HSE06 gives BaCaMg2 (space group C2/m) a volume of the conventional unit cell (8 atoms) of 294.2 Å³.

WC predicts that Ca₂CoO₂S₂Zn (space group P3m1, No. 156) has a volume of the conventional unit cell of 131.6 Å³ and a number of atoms in the cell of 8.